Calculated properties

Y5In4Ga (P4/mmm) by r2SCAN meta-GGA -> average QTAIM charge of Y 1.40 e, average QTAIM charge of In -1.38 e, average QTAIM charge of Ga -1.50 e
Cmcm ZrSi2(010) on Cmcm YGe3(021) by r2SCAN+rVV10 -> separation work 2.59 J m-2, shortest interatomic distance across the interface 2.48 Å, V_CPD -1.06 eV
zinc blende Si0.5Ge0.5, P_Si–F_i, ordered alloy structure by HSE06 hybrid DFT (remark: P_Si–F_i(+2) can rearrange into a lower defect; P_Si(+1) can rearrange into a lower defect; F_i(+1) can rearrange into a lower defect; F_i can rearrange into a lower defect) -> pairing energy (energy cost of separating the pair) for EF at the VBM -0.28 eV
Ca2Ir4GeAs3 (P-4m2) by r2SCAN meta-GGA -> ε″ (interband, 3 eV) 9.3, ε″ (interband, 5 eV) 6.5
C4H16N10O6Se (P-1, #2) by HSE06 hybrid DFT -> computed minimum direct band gap 4.54 eV, computed Eg^SOC 4.41 eV
SrAl2O4 (strontium monoaluminate) (P6_3, #173) by r2SCAN meta-GGA -> root mean square atomic displacement (Sr, ∥ c, 298 K) 0.098 Å, √⟨u_⊥c²⟩ of Sr at 298 K 0.096 Å, root mean square atomic displacement (Al, ∥ c, 298 K) 0.080 Å, √⟨u_⊥c²⟩ of Al at 298 K 0.073 Å, root mean square atomic displacement (O, ∥ c, 298 K) 0.116 Å, √⟨u_⊥c²⟩ of O at 298 K 0.101 Å
BaSrTiO4 (I4mm) by r2SCAN meta-GGA -> cell volume per atom 14.5 A^3/atom
Al3Pt (P2_1/m, #11) by r2SCAN meta-GGA -> N(EF) 0.24 per eV per atom